Calculated properties

AgAl5S8 (F-43m) was studied in PET-OMat-S+D3(BJ) (machine-learned potential), where its unit cell volume (56 atoms) equals 1018 Å³ and its volume per atom equals 18.18 Å³.

Within DFT-r2SCAN, KFeS2 (C2/c) is found to have a unit cell volume of 400.2 Å³ and a number of formula units Z of 4.